Computed values

According to r2SCAN+D3(BJ), tetragonal Lu2Hf2O5Se2 in I4/mmm has a cell volume per atom of 16.6 Å3/atom. According to r2SCAN+rVV10, CaSnI4 in P2/m has an electron effective mass along the b axis of 0.27 m_0, an electron effective mass along the c axis of 0.60 m_0 and an effective electron mass along a* of 7.7 m_0. At the r²SCAN level, graţianite (Bi2MnS4) shows a valence-band separation E_v1 − E_v2 within the VBM spin channel of 0.10 eV. At the r²SCAN level, CaZr2C2O in P4/nmm shows a cell volume per atom of 13.3 Å3/atom. At the r2SCAN+rVV10 level, monoclinic Cu6Sn5(100)/cubic PbS(110) shows a smallest cross-interface atomic separation of 2.27 Å and a potential step due to the interface dipole of 0.591 eV. At the r2SCAN+rVV10 level, BiPO4 in Cmcm shows a theoretical bandgap energy of 4.33 eV. As measured, BiPO4 (phase not stated) has a band gap of 3.85 eV. According to r2SCAN+rVV10, a neutral Ge_Te center (site 4 of 4) in monoclinic Sn2Ge3SeTe4 in Cm (30-site supercell) has a theoretical widest DOS gap near the Fermi level E_F of 0.481 eV and a theoretical HOMO-LUMO gap of 0.000 eV. At the r²SCAN level, rhombohedral Ba2Pd6GaAl in R-3m shows a cell volume per atom of 21.9 Å3/atom.